Task: estimate the r2SCAN result for Mg3RhAu2In3 [P-62m, #189].
Answer: real permittivity ε′ at 633 nm -12 and dielectric loss factor ε″ at 633 nm wavelength 15

Task: estimate the HSE06 result for Na2ZrCl6 [R-3, #148].
Answer: calculated band gap 4.91 eV

Task: estimate the r2SCAN+rVV10 result for non-crystalline In0.58Si0.25Mg0.17O1.54 (remark: a learned potential made the glass).
Answer: phonon heat capacity Cv(100 K) in the harmonic approximation 0.187 J g⁻¹ K⁻¹, phonon heat capacity Cv(150 K) in the harmonic approximation 0.280 J g⁻¹ K⁻¹, phonon heat capacity Cv(200 K) in the harmonic approximation 0.353 J g⁻¹ K⁻¹, phonon heat capacity Cv(250 K) in the harmonic approximation 0.409 J g⁻¹ K⁻¹, phonon heat capacity Cv(300 K) in the harmonic approximation 0.451 J g⁻¹ K⁻¹ and phonon heat capacity Cv(400 K) in the harmonic approximation 0.507 J g⁻¹ K⁻¹

Q: What does r2SCAN give for Sr8Ni [Fm-3m]?
A: The volume magnetization μ0M is 0.026 T and the spin polarisation at the Fermi level is -13 %.

Task: estimate the r2SCAN+rVV10 result for the germanium dioxide (101) (P4_2/mnm)/SrAu2O4(110) (I4_1/a) interface.
Answer: interfacial work of separation 2.06 J/m^2, shortest interatomic distance across the interface 1.82 angstrom and interfacial dipole shift 1.72 eV

Task: estimate the r2SCAN result for ScHf2NbC3N [R3m, #160].
Answer: E_form -1.25 eV atom⁻¹

Q: What does TM give for Se2I [C2/m, #12] (remark: doubtful: it includes the strain energy of another functional's geometry)?
A: The E_form is -0.07 eV atom⁻¹.

Task: estimate the r2SCAN result for a pair made of C incorporated on the Ga sublattice and Sn incorporated on the Ga sublattice (CGa–SnGa) in GaN.
Answer: ε(2+/0) − Ev 1.58 eV

Q: What does r2SCAN give for a neutral vacancy on the Si sublattice (VSi) (site 3 of 3) in La2Pd3InSi4 [P-4m2, #115] (30-atom supercell)?
A: The mean outward NN displacement Δr around the defect is -0.035 angstrom and the maximum host-atom displacement Δr_max is 0.420 angstrom.

Q: What does HSE06 give for V4Mn [I4/m, #87]?
A: The volume is 12.4 Å^3/atom.

Task: estimate the RPBE result for the (1 1 0) face of Sc4FeAl3 [P4/mmm, #123] (slab: large).
Answer: RPBE-calculated hydrogen adsorption energy ΔE_H* -1.15 eV, *CH3 adsorption energy ΔE from RPBE -0.21 eV and DFT-RPBE adsorption energy of atomic hydrogen minus that of CH3 -0.94 eV

Q: What does PET-MAD-S 1.6 (machine-learned potential) give for the (1 0 0) face of Cs2PbF2Cl2 [I4/mmm, #139] (12.2 Å thick film)?
A: The γ_surf is 0.23 J/m^2.

Q: What does r2SCAN give for VW2 [Fmmm, #69]?
A: The Fermi-level density of states g(EF) in the presence of SOC is 0.55 per eV per atom and the E_coh with spin-orbit coupling is 6.67 eV atom⁻¹.

Q: What does r2SCAN+rVV10 give for Ce3TiSb5 [P6_3/mcm, #193]?
A: The elastic constant C11 is 119 GPa, the elastic constant C12 is 44.9 GPa, the elastic constant C13 is 33.1 GPa, the elastic constant C33 is 124 GPa and the elastic constant C44 is 37.9 GPa.

Q: What does r2SCAN give for La2GaAl [Amm2]?
A: The volume is 28.8 Å^3/atom.

Q: What does HSE06 give for Ag3CoCl2F6 [P-1, #2]?
A: The calculated band gap is 1.20 eV.